With r2SCAN meta-GGA, we obtain for UReB4 in Pbam a nearest neighbours (B–B) of 1.73 Å, a nearest neighbours (Re–B) of 2.29 Å and a nearest neighbours (U–B) of 2.66 Å.
With r2SCAN+rVV10, we obtain for a (133) slab of Ba10Bi7Nb3O30 in P-1 (remark: perhaps lowered by a distortion) a surface energy of 0.7 J/m2.
Calculations on Ho2S3 in P21/m with HSE06 hybrid DFT yield an electronic permittivity of 5.77, a refractive index of 2.40, a birefringence of 0.015, a reflectance below the gap of 0.170 and an electronic polarisability of 17.1 Å³ per formula unit.
With r2SCAN meta-GGA, we obtain for Ba2ZrSnO6 in Fm-3m (at 2 GPa) (remark: without LO-TO splitting) a highest zone-center phonon of 793 cm-1.
With r2SCAN+rVV10, we obtain for Fm-3m Ag(111) on Fm-3m HfO2(110), fit 2 a shortest distance across of 2.43 Å and an interface dipole of 0.932 eV.
With DFT (PBEsol), we obtain for Ti8Fe3Ag in P4/mmm a volume of 14 Å³/atom.
With r2SCAN shifted to the HSE06 gap, we obtain for SrPuGeO5 in C2/c a refractive index at long wavelengths of 1.86, an electronic permittivity of 3.47, a refractive index at 589 nm of 1.91, a birefringence at long wavelengths of 0.206, a birefringence at 589 nm of 0.261 and a Abbe number of 23.
Calculations on La3SnN2 in I4/mmm (at 1 GPa) with BEEF-vdW yield a volume of 25 Å³/atom.
With r2SCAN+D3(BJ)-ATM, we obtain for Ta_V in MgV2O4 in I41/amd (1 in 8) a density of states within about 0.4 eV of the Fermi level of 0.314 states/eV per atom, a spin polarisation near the Fermi level of 21.87 %, a net spin moment of the cell of 2.538 μB and a largest spin moment on one atom of 2.010 μB.
Calculations on La5GaTe8 in I-4 with r2SCAN + SOC (remark: The undoped crystal's own electrons and holes change the coefficient by 10 μV/K or more up to 10¹⁸ per cm³ at 900 K, and the second set's often at heavier doping and lower temperature too. Those values hang on the gap, and on giving electrons and holes the same relaxation time. r2SCAN usually makes a gap too narrow. HSE06 gives these bands a gap of 1.38 eV) yield a undoped Seebeck coefficient with scattering by density of states (600 K) of -653 μV/K and a undoped Seebeck coefficient with scattering by density of states (900 K) of -352 μV/K.
Calculations on La6SnGe2Te3 in C2/m with r2SCAN+rVV10 yield a field gradient Vzz (Sn) of -2.93 ×10²¹ V/m², a field gradient's asymmetry (Sn) of 0.91, a field gradient Vzz (Ge) of 1.17 ×10²¹ V/m², a field gradient's asymmetry (Ge) of 0.15, a quadrupole coupling size (Ge) of 5.56 MHz and a highest NQR line (Ge) of 0.925 MHz.
Calculations on SrCaAg2Au2Si4 in C222 with HSE06 hybrid DFT (remark: without LO-TO splitting) yield a highest zone-center phonon of 433 cm-1.
Calculations on amorphous Sb44Te56 with r2SCAN+rVV10 (remark: a learned potential made the glass; this method failed its lab check; its conductivities tend to be low) yield a Allen-Feldman thermal conductivity (600 K) of 0.166 W/(m K).
Calculations on Sr2SiS4 in P21/m with r2SCAN, averaged at 300 K, over all directions yield a mean hole mass of 1.34 mₑ.
Calculations on LiTl2RhBr6 in P-3m1 with r2SCAN+rVV10 yield a hole mass (in the ab plane) of 1.8 m_e and a hole mass (along c) of 3.2 m_e.
With r2SCAN with HSE06 band edges, we obtain for Ca_i in Ca2B6O11 in P21/c a zero phonon line (hole capture at charge +1) of 4.88 eV, a relaxation energy (hole capture at charge +1) of 2.04 eV, a mean phonon energy (hole capture at charge +1) of 98 meV, a lower bound on the Huang Rhys factor (hole capture at charge +1) of 20.8, a classical barrier to nonradiative capture (hole capture at charge +1) of 0.99 eV and an emission peak if radiative (hole capture at charge +1) of 2.84 eV.